Calculated properties

Within DFT-r2SCAN, Sc6Ge5 (Ibam, No. 72) is found to have a colour parameter L* of 76, an a* value of 2, a CIELAB b* of 2 and a metric chroma C*_ab of 3.

Within r2SCAN+rVV10 with HSE06 band edges, a vacancy on the Zn sublattice (VZn) in ZnTbCsSe3 (Cmcm, No. 63) is found to have a no-phonon line energy for electron trapping by the defect in charge state -1 of 1.94 eV, a reorganisation energy λ for electron capture by a centre of charge -1 of 0.63 eV, a ⟨ħω⟩ (e⁻ capture, initial q = -1) of 15 meV, a lower-bound Huang-Rhys factor for capture of an electron by the defect with charge -1 of 41.1, a classical barrier for nonradiative electron capture in the -1 charge state of 0.68 eV and a PL band maximum ħω_max for radiative capture of a CBM electron in charge state -1 of 1.31 eV.

Within DFT-r2SCAN, MgBiSrBaO6 (F-43m, No. 216) is found to have a main component V_zz of the EFG tensor at Ba of 0.00 ×10²¹ V/m², a main component V_zz of the EFG tensor at Sr of 0.00 ×10²¹ V/m², a main component V_zz of the EFG tensor at Bi of 0.00 ×10²¹ V/m², a main component V_zz of the EFG tensor at Mg of 0.00 ×10²¹ V/m², a main component V_zz of the EFG tensor at O of 6.33 ×10²¹ V/m² and a η of the EFG at O of 0.34.

Within DFT-r2SCAN, Ga2Y5 (C2/c, No. 15) is found to have a heat of formation of -0.44 eV/atom.

The F 1s core level of Ru2AuO3F6 (Cm, No. 8) was studied in DFT-HSE06, where its E_B referred to the valence-band maximum (VBM) equals 680.64 eV.

C14H10Cl2O2 (P-1) was studied in r2SCAN+rVV10, where its E_hull equals 224 meV per atom, its energy of cohesion equals 5.15 eV/atom and its crystal density equals 1.64 g/cc.

CaCu2V2O8 (P21/c) was studied in r2SCAN+U, where its E_hull equals 17 meV per atom and its crystal density equals 3.89 g/cc.

Lu4Sr3O9 (R3, No. 146) was studied in DFT-r2SCAN, where its low-frequency dielectric constant equals 16.1.

SnCrSr2O6 (C2/m, No. 12) was studied in r2SCAN+U, where its absolute value of the nuclear quadrupole coupling constant of chromium equals 29.7 MHz, its highest pure quadrupole resonance frequency of chromium equals 14.8 MHz, its main component V_zz of the EFG tensor at Sn equals -5.02 ×10²¹ V/m² and its η of the EFG at Sn equals 0.19.

Holes in Hf2La2O7 (Cmc2_1, No. 36) was studied in HSE06 + spin-orbit coupling (remark: The holes are so heavy that they may hop rather than move in bands, which the calculation assumes), where its absolute Seebeck coefficient S(T = 900 K) at doping level N = 1e+18 cm⁻³ equals 839 μV/K, its absolute Seebeck coefficient S(T = 900 K) at doping level N = 1e+19 cm⁻³ equals 641 μV/K, its absolute Seebeck coefficient S(T = 900 K) at doping level N = 1e+20 cm⁻³ equals 443 μV/K and its absolute Seebeck coefficient S(T = 900 K) at doping level N = 1e+21 cm⁻³ equals 246 μV/K.

Within DFT-r2SCAN, ternary skutterudite Ge3Ir2S3 (R-3) is found to have a mean atomic volume of 18.1 Å³/atom.

Within r2SCAN with HSE06's shift, non-crystalline Ge24Te26Se50 (remark: a learned potential made the glass; this method failed a lab check: Tauc gap, between like materials) is found to have a calculated Tauc optical gap of 1.26 eV.

Within r2SCAN+rVV10 with HSE06 band edges, an YGa2(10-11)/BAs(110) Schottky contact (remark: this method failed a lab check: a barrier's change between two metals on one substrate) is found to have an electron barrier height of 1.44 eV and a hole barrier height of 0.315 eV.

Within r2SCAN+rVV10, PS2F (Pnna, No. 52) is found to have an average vibrational frequency of the phosphorus atoms of 420 cm^-1, an average vibrational frequency of the sulfur atoms of 268 cm^-1 and an average vibrational frequency of the fluorine atoms of 331 cm^-1.

An interstitial C atom (C_i) in WO3 (P2_1/c, No. 14) was studied in DD-RSH-CAM, where its average phonon energy ⟨ħω⟩ for hole trapping at a defect of charge +3 equals 81 meV and its emission bandwidth at 300 K for hole capture by a center of charge +3 equals 0.57 eV.

Within DFT-PBEsol, Al2NiRu4W (R-3m, No. 166) (biaxially strained by -2.4% in the (10-10) plane) is found to have a mean atomic volume of 12.9 Å³/atom.